Computed values

crystal & symmetry & functional & result \\
\hline
ZrSrN$_{2}$ & P6$_{3}$/mmc & r2SCAN & unit cell volume (8 atoms) 115.8 Å³ \\
AlAg$_{3}$Pd$_{4}$ & I4/mmm & PBEsol & unit cell volume (16 atoms) 242.6 Å³ \\
MgBa$_{4}$Si$_{2}$N$_{6}$ & Fddd & r2SCAN & unit cell volume 1830 Å³; number of atoms in the cell 104 \\
InSb & P4/nmm & PBE+D3(BJ) & unit cell volume 110.3 Å³; number of formula units Z 2 \\